DFT results

r2SCAN+rVV10 gives a Ti(10-11) [P6_3/mmc]/CoGa(110) [Pm-3m] stack an interface separation energy of 4.17 J/m2, a shortest film–substrate distance of 2.26 angstrom and a contact potential Vc of -1.06 eV.
r2SCAN+rVV10 predicts that a ZrRh3(100) [Pm-3m]/Mg3NF3(100) [Pm-3m] stack (remark: this method failed a lab check: work of separation) has an interface separation energy of 1.51 J/m2.
r2SCAN+rVV10 gives a NdZn(110) [Pm-3m]/La2O3(110) [Ia-3] stack (remark: this method failed a lab check: work of separation) an interface separation energy of 1.37 J/m2.
r2SCAN+rVV10 gives a RbTmS2(10-11) [R-3m]/PrN(100) [Fm-3m] stack, fit 2 an interface separation energy of 0.326 J/m2, a shortest film–substrate distance of 3.30 angstrom and a potential step due to the interface dipole of -1.24 eV.